Calculated properties

When β-VO(PO4) (T = 600 K) is calculated with DFT-r2SCAN, the median velocity of phonons carrying heat along the best-conducting direction is 2.8 km/s and the median lifetime of heat-carrying phonons along the direction of highest thermal conductivity is 1.3 ps.
When Ca6GaSn2 [P-62m] is calculated with DFT-r2SCAN, the closest Ca–Ga contact distance is 3.11 angstrom and the closest Ca–Sn contact distance is 3.24 angstrom.
We ran DD-RSH-CAM on Li on the Zn site (Li_Zn) in CdZnSe2 [Pmn2_1] and found that its (0/-1) CTL above the VBM is 0.07 eV and its (0/-1) CTL below the CBM is 2.34 eV.
When Ca3Al2Ge3O12 garnet is calculated with DFT-r2SCAN, the mean onsite force constant of the calcium atoms is 160 N/m, the mean onsite force constant of the aluminum atoms is 275 N/m, the mean onsite force constant of the germanium atoms is 582 N/m and the mean onsite force constant of the oxygen atoms is 259 N/m.
We ran DFT-r2SCAN on TiMo7 [R-3m] and found that its real relative permittivity (n² − k²) at 633 nm is -3.2 and its ε″(633 nm) is 31.
Experimentally, CdTe (F-43m) has a pressure slope of the gap of 79 meV/GPa (electroreflection). Experimentally, CdTe (cubic ZnS type, F-43m) has a bulk modulus of 42 GPa (mean cation polyhedral modulus, equals crystal's by symmetry). When CdTe [P63/m] is calculated with r²SCAN+rVV10, the band gap pressure coefficient is 133 meV/GPa, the computed volume deformation potential of the band gap aV is -3.89 eV, the computed direct-gap volume deformation potential aV is -3.89 eV and the hydrostatic bulk modulus is 29.3 GPa.
When BaCo2(AsO4)2 [R-3] (T = 300 K) is calculated with r²SCAN+U, the lattice thermal conductivity along the a axis is 3.7 W m-1 K-1, the lattice thermal conductivity along the b axis is 3.7 W m-1 K-1 and the κph ∥ c is 1.7 W m-1 K-1.
When Ge2VI6 [C2/m] is calculated with DFT-HSE06, the computed monolayer energy gap is 2.80 eV.
We ran DFT-r2SCAN on HfTiN2(10-10) surface [P6_3/mmc] and found that its specific surface energy is 1.99 J/m^2.
When Ta2Ru5SiB2 [P4/mbm] is calculated with DFT-r2SCAN, the real relative permittivity (n² − k²) at 633 nm is 22 and the ε″(633 nm) is 23.
We ran r²SCAN and r²SCAN+rVV10 on Mg4CdSe5 [P3m1] and found that its highest polar LO phonon frequency is 338 cm⁻¹.
When Fe on the Mo site (Fe_Mo) in Ag2Mo2O7 [P-1] (2i site at (0.33, 0.32, 0.75), in equilibrium with the host's decomposition products) is calculated with r²SCAN with HSE06 band edges, the formation energy in the -1 charge state with the Fermi level at the valence band maximum is 3.61 eV, the formation energy in the -2 charge state with the Fermi level at the valence band maximum is 5.68 eV and the formation energy in the -3 charge state with the Fermi level at the valence band maximum is 8.14 eV.
We ran r²SCAN+rVV10 on the RuAl(110)/Mg-terminated KMgF3(001) interface and found that its interfacial spacing d is 2.62 angstrom.
When N on the Te site (N_Te) in BaPdTe [I4_1md] (optimal growth conditions for forming the defect) is calculated with r²SCAN+rVV10 with HSE06 band edges, the defect formation enthalpy with the Fermi energy at midgap is 2.77 eV.
We ran DFT-r2SCAN on cerussite (PbCO3) [Pnma] and found that its bulk-to-shear modulus ratio is 2.88, its longitudinal wave speed cL is 3.83 km/s, its transverse speed of sound is 1.86 km/s, its Debye sound velocity vD is 2.09 km/s, its Debye temperature is 262 K and its minimum lattice contribution to the thermal conductivity is 0.74 W m-1 K-1.
When YAg3Zn8 [P3m1] is calculated with DFT-r2SCAN, the volume-specific absorption cross-section σ_abs/V of a small sphere in H₂O (400–700 nm) is 14 μm²/μm³ and the volume-specific absorption cross-section σ_abs/V of a small sphere in H₂O (700–1350 nm) is 3.5 μm²/μm³.
When YPt2In5 [Immm] is calculated with DFT-r2SCAN, the elastic modulus c11 is 129 GPa, the elastic modulus c12 is 71.7 GPa, the elastic modulus c13 is 65.3 GPa, the elastic modulus c22 is 149 GPa, the elastic modulus c23 is 78.3 GPa and the elastic modulus c33 is 154 GPa.
When Zn5Ge [Cmmm] is calculated with DFT-r2SCAN, the formation energy is 0.13 eV atom⁻¹.
When ZnTeF6 [R-3] is calculated with DFT-r2SCAN, the energy above the convex hull is 103 meV/atom, the cohesive energy Ec is 3.39 eV atom⁻¹, the theoretical density is 4.44 g/cm³ and the DFT+SOC formation energy is -2.252 eV atom⁻¹.
When Sr on Ag's site in AgAl3As2Se2 [P-4m2] (in the growth that favours it most) is calculated with r²SCAN with HSE06 band edges, the formation energy in the +1 charge state with the Fermi level at the valence band maximum is 0.79 eV, the formation energy in the 0 charge state with the Fermi level at the valence band maximum is 2.82 eV and the formation energy in the -1 charge state with the Fermi level at the valence band maximum is 5.55 eV.
When PrGaC [Cmcm] is calculated with Meep, on r²SCAN, the dense L/S contrast of the mask is 94.5 % and the best focus (BF) difference between two pitches on the photomask is 6.9 nm.
We ran DFT-HSE06 on PbSi4O9 [C2] and found that its K0 is 146 GPa.
We ran GW (G₀W₀@r²SCAN) on GeVO4 [Cmmm] and found that its quasiparticle weight at the valence band maximum is 0.67 and its quasiparticle weight at the conduction band minimum is 0.67.
In the lab, Pt (Fm-3m) shows a shear modulus of 60.9 GPa (fcc), a Young's modulus of 165 GPa (298 K), a Poisson's ratio of 0.39, a C11 of 347 GPa (fcc) and a C12 of 251 GPa (cubic, single crystal, 298 K). We ran r²SCAN+D4 on Pt [Fm-3m] and found that its effective isotropic shear modulus μ is 53.3 GPa, its E (polycrystalline average) is 150 GPa, its isotropic Poisson ratio ν is 0.411, its elastic stiffness c11 is 342 GPa, its elastic stiffness c12 is 250 GPa and its elastic stiffness c13 is 250 GPa.
We ran DFT-r2SCAN on UIrGe [Pnma] and found that its K0 is 155 GPa.
When TaPtAl(110) surface [F-43m] (top layer TaPtAl, then TaPtAl, from the bulk band edges) is calculated with DFT-HSE06, the conduction band minimum below the vacuum level is 3.84 eV.
When Ca3Ga3SbSi2O14 [P321] is calculated with DFT-r2SCAN, the formation energy is -2.69 eV atom⁻¹.
We ran DFT-r2SCAN on AuScO2 [P6_3/mmc] and found that its K0 is 150 GPa.
We ran r²SCAN with HSE06 band edges on an As vacancy defect (Vac_As) in chalcopyrite BeSnAs2 and found that its no-phonon line energy for hole trapping by the defect in charge state -1 is 0.72 eV, its E_rel (h⁺ capture at q = -1) is 0.15 eV, its average vibrational quantum for hole capture by a center of charge -1 is 23 meV, its Huang–Rhys factor (lower bound) for hole capture in the -1 charge state is 6.5, its classical hole capture barrier from the configuration coordinate diagram (initial charge -1) is 0.53 eV and its luminescence peak if a centre of charge -1 captures a hole radiatively is 0.56 eV.
When V4GeSiN2 [P-6m2] is calculated with DFT-r2SCAN, the relative change in magnetic moment per unit volumetric strain, (dM/M)/(dV/V) is 3.82 and the hydrostatic bulk modulus is 169 GPa.
When PbSiO4 [F-43m] (using the SnSiO4 cell parameters) is calculated with DFT-r2SCAN, the frequency of the lowest Γ-point optical mode (negative values denote imaginary frequencies) is -223.0 cm⁻¹.
We ran r²SCAN with HSE06's shift on Ta0.67Zn0.27Si0.06O2.065 glass (remark: a learned potential made the glass) and found that its computed Tauc band gap is 4.756 eV and its n(633 nm) is 2.030.